DFT results

B2F4 (P21/c) | r²SCAN | ΔE (1st peak − 1st inflection point): 0.4 eV